With DFT (r2SCAN), we obtain for C15 CaPt₂ (Fd3̄m, cubic) a temperature coefficient of resistance (TCR) at 300 K of 0.35 % per K, an electrical resistivity at 77 K of 5.0 micro-ohm cm, a resistivity of a 8 nm nanowire along the most favorable of the three axes at 300 K of 41 micro-ohm cm, a 300 K current-weighted mean free path of conduction electrons of 5.2 nm, a τ_Drude (300 K) of 8.2 fs and a κ_e (Wiedemann–Franz, 300 K) of 30 W/m·K.
Calculations on NbBS (R-3m) with r2SCAN+rVV10 yield a Nb 4d partial density of states at the Fermi level per eV per Nb atom of 0.43, a B 2p partial density of states at the Fermi level per eV per B atom of 0.044 and a S 3p partial density of states at the Fermi level per eV per S atom of 0.093.
With DFT (r2SCAN), we obtain for rhombohedral In₃Al₂N₃P₂ (R3m, rhombohedral) (remark: without LO-TO splitting) a highest optical phonon frequency at Γ of 724 cm⁻¹.
In experiments on Ca2SiO4 (P21/c), the refractive index is 1.715 (β (larnite), at 589 nm). Calculations on larnite (Ca₂SiO₄) with r2SCAN shifted to the HSE06 gap yield a 589 nm refractive index for polarization 13° off the c-axis of 1.74, an index of refraction at 589 nm along a principal axis tilted 14° from a of 1.74 and a b-axis refractive index at 589 nm of 1.76.
With rVV10, we obtain for a sheet of NbWSSe3 (Pmn21) (4 layers) a cleavage energy E_cl of 0.51 J m-2.
Calculations on C substituting for O in orthorhombic Ge₂ON₂ (Cmc2₁, orthorhombic) (host decomposition products as atomic reservoirs) with r2SCAN with HSE06 band edges (remark: further charges may be stable) yield an E_f(q = +1, E_F = E_VBM) of 2.25 eV, an E_f(q = 0, E_F = E_VBM) of 3.44 eV and an E_f(q = -1, E_F = E_VBM) of 7.04 eV.
Calculations on monoclinic C₁₄H₁₀Br₂HgN₄S₂ (C2/c, monoclinic) with r2SCAN+rVV10 yield a computed E_g of 2.93 eV.
With r2SCAN+U, we obtain for monoclinic Mg₂Mn(PO₄)₂ (P2₁/c, monoclinic) (T = 600 K) a lattice component of thermal conductivity (κ_l) of 2.8 W/m·K, a κ_L (isotopically pure) of 2.8 W/m·K, a polycrystalline lattice thermal conductivity (100 nm grain size) of 2.4 W/m·K, a lattice thermal diffusivity of 0.97 mm²/s, a C_V per unit volume of 2.84 MJ/(m³ K) and a heat-capacity-weighted anharmonic linewidth-to-frequency ratio in percent of 4.0.
With DFT (r2SCAN), we obtain for monoclinic Y₄O(NO₃)(OH)₉ (P2₁, monoclinic) (remark: without LO-TO splitting) a highest optical phonon frequency at Γ of 3834 cm⁻¹.
Calculations on monoclinic KCaBeF₅ (C2/c, monoclinic) with r2SCAN + spin-orbit coupling yield a valence-band spin-splitting energy of 0.00 meV, a valence-band spin-splitting coefficient α of 0.00 eV Å, a conduction-band spin splitting of 0.00 meV and a spin-splitting parameter α of the conduction band of 0.00 eV Å.
Calculations on cubic K₂LiLuCl₆ (Fm3̄m, cubic) with r2SCAN+rVV10 yield an effective mass of electrons of 1.60 m₀.
Calculations on tetragonal KYNb₂O₆ (I4̄2m, tetragonal) (fixed KLaNb₂O₆ cell) with LAK yield a density of states within about 0.2 eV of the Fermi energy of 0.425 states/eV per atom.
With DFT (r2SCAN), we obtain for tetragonal LaC2 (I4/mmm) a superconducting gap Δ of 0.19 meV, a relative spread of the superconducting gap of 39 %, a London penetration depth λ_L of 42 nm, a coherence length in the superconducting state of 610 nm, a γ (with electron-phonon mass enhancement) of 3.4 mJ/(K² mol of formula units) and a density of states at the Fermi level for both spins of 0.33 per eV per atom.
With DFT (r2SCAN), we obtain for half-Heusler ScPdSb a frequency of the strongest Raman-active phonon of 168 cm⁻¹, an area fraction of the most intense Raman line in per cent of 78, a Raman efficiency dS/dΩ of the most intense line of 9400 ×10⁻⁹ per cm per sr, a summed Raman efficiency ΣS_i (all peaks) of 12000 ×10⁻⁹ per cm per sr and an isotropic average of the electronic dielectric tensor of 16.21.
With DFT (r2SCAN), we obtain for monoclinic La₅Ga₄ (C2/m, monoclinic) a CIELAB lightness L* of 81, a CIE a* of -1, a b* coordinate in CIELAB colour space of 1 and a CIELAB chroma of 2.
With r2SCAN+rVV10, we obtain for tetragonal HgCd₂ZnSe₄ (P4̄2m, tetragonal) (temperature: 300) a largest eigenvalue of κ_lat (r2SCAN, phonon BTE, T = 300 K) of 1.39 W/m·K, a r2SCAN-BTE orientationally averaged lattice thermal conductivity at 300 K in the isotopically pure limit of 1.29 W/m·K, a MFP below which phonons contribute 50% of κ_lat at 300 K (r²SCAN, BTE) of 9.5 nm, a r2SCAN-BTE κ_l ∥ a at 300 K of 1.23 W/m·K and a lattice thermal conductivity along the b axis at 300 K (BTE, r2SCAN) of 1.23 W/m·K.
With LDA+U, we obtain for orthorhombic Ce₂O₂Cl₅ (Cmmm, orthorhombic) a density of states within about 0.2 eV of the Fermi energy of 0.632 states/eV per atom.
Calculations on orthorhombic Ac(SeO₃)Cl (Pnma, orthorhombic) with DFT (r2SCAN) yield a formation energy per atom of -2.23 eV/atom.
With DFT (r2SCAN), we obtain for tetragonal YAuO (P4/nmm, tetragonal) a density of states at the Fermi level of 0.048 per eV per atom.
With hybrid DFT (HSE06), we obtain for trigonal CSi₃Ge₄ (P3m1, trigonal) (remark: doubtful: it includes the strain energy of another functional's geometry) a formation energy per atom of 0.31 eV/atom.
Calculations on O on P's site in RuSi4P4 (P1) (site 1a at 0.77 0.64 0.56) with r2SCAN with HSE06 band edges (remark: further charges may be stable) yield a zero-phonon line energy E_ZPL for capture of a hole by the defect with charge -1 of 1.48 eV, a Franck–Condon shift for hole capture at charge -1 of 0.87 eV, a mean energy of the phonons coupled to hole capture by a centre of charge -1 of 14 meV, a lower bound on the HR factor for hole capture at charge -1 of 62.5, a ΔE_b (classical, nonradiative hole capture, q = -1) of 0.11 eV and a free-to-bound emission peak (radiative hole capture, initial q = -1) of 0.61 eV.
With DFT (r2SCAN), we obtain for tetragonal Ti₃Cu₄In (P4/mmm, tetragonal) a modulus of the indium nuclear quadrupole coupling e²Qq/h of 159 MHz and a frequency of the uppermost In NQR line of 26.5 MHz.
Calculations on a-Zr-Si-Y-O (cation ratio Zr:Si:Y = 43:29:28) with r2SCAN+rVV10 (remark: a learned potential made the glass) yield a harmonic c_V at 100 K of 0.197 kJ/(kg K), a harmonic c_V at 150 K of 0.305 kJ/(kg K), a harmonic c_V at 200 K of 0.389 kJ/(kg K), a harmonic c_V at 250 K of 0.453 kJ/(kg K), a harmonic c_V at 300 K of 0.501 kJ/(kg K) and a harmonic c_V at 400 K of 0.566 kJ/(kg K).
With r2SCAN+rVV10, we obtain for a bcc Li (100)/fcc Pd (100) stack a work of interfacial separation of 3.29 J m-2, a minimum interfacial distance of 2.49 Å and a ΔΦ (film relative to the substrate) of -2.12 eV.
Calculations on ScMg3 (P63/mmc) with DFT (r2SCAN) yield a maximum ρλ over the transport axes of 12.8 ×10⁻¹⁶ Ω m².
Calculations on hexagonal RhGa₂Al₆ (P6̄2m, hexagonal) with DFT (r2SCAN) yield a n(Rh 4d) per atom summed over filled states of 8.5, a band center ε_4d − E_F of occupied Rh states of -3.60 eV, a n(Ga 4s) per atom summed over filled states of 1.0, a band center ε_4s − E_F of occupied Ga states of -6.62 eV, a n(Ga 4p) per atom summed over filled states of 2.4 and a band center ε_4p − E_F of occupied Ga states of -3.66 eV.
Calculations on orthorhombic RuNi₃Ge₂Si₂ (Amm2, orthorhombic) (-2% [010] uniaxial strain) with DFT (r2SCAN) yield a lattice parameter along the a axis of 3.124 Å, a unit-cell parameter b of 6.597 Å, a c-axis lattice parameter of 9.748 Å, a mass per unit volume of 7.912 g/cm³, an average nearest-neighbor distance ⟨d_NN⟩ of 2.362 Å and a shortest Ge–X distance (X in the first shell) of 2.379 Å.
Calculations on the (101̄0) surface plane of hexagonal CaScMg₆ (P6̄m2, hexagonal) (CaMg-terminated, with 2 Mg beneath) with DFT (r2SCAN) yield a workfunction of 2.81 eV.
With DFT (r2SCAN), we obtain for monoclinic Rh₄Si₃P (Pm, monoclinic) an imaginary dielectric function ε_2 (interband only) at 3 eV of 17 and an imaginary dielectric function ε_2 (interband only) at 5 eV of 11.
Calculations on perovskite YCrO₃ with r2SCAN+U and HSE06 yield a frequency of the highest polar LO mode of 730 cm⁻¹.
With r2SCAN+rVV10, we obtain for orthorhombic Cs₂CoFeS₄ (Fddd, orthorhombic) a density of states at the Fermi level of 0.33 per eV per atom.
With r2SCAN+U, we obtain for tetragonal GaCrTaO₆ (P4₂nm, tetragonal) (remark: has imaginary modes; without LO-TO splitting) a highest optical phonon frequency at Γ of 846 cm⁻¹.